Computed values

Formula & Symmetry & Method & Result \\
\hline
YTaNb2O6 & Amm2 & HSE & calculated E_gap 1.90 eV \\
Mo3KSe3 & #176 & r²SCAN & light transmittance τv of a 10 nm layer 38 %; hyperbolic spectral bandwidth Δ(ħω) 0.44 eV; avg. Im ε_inter for λ from 800 to 2500 nm 0.39 \\
Sr2CuNiN2 & Pmmm & PBEsol+DMFT at 600 K & magnetic-ion contribution to the states at the poorer edge of the DMFT gap (0 if there is no gap or a wide band sets it) 0.00 % \\
Ru4V3Ta & #166 & r²SCAN & ρλ along the worst axis 17.0 ×10⁻¹⁶ Ω m²; current spin polarization -7 % \\